Calculated properties

Q: What does DFT-r2SCAN give for monoclinic BiGeF<sub>7</sub> in P2<sub>1</sub>, No. 4?
A: The elastic constant (C44) is 24.9 GPa, the elastic constant (C55) is 29.6 GPa, the elastic constant (C66) is 62.6 GPa, the elastic constant (C15) is 7.7 GPa, the elastic constant (C25) is 8.7 GPa and the elastic constant (C35) is -5.9 GPa.